Calculations on ZrCrNb2C4 (space group C2/m) with GGA-PBEsol (remark: another spin order may be lower) yield a magnetic moment of 1.80 μB/formula unit.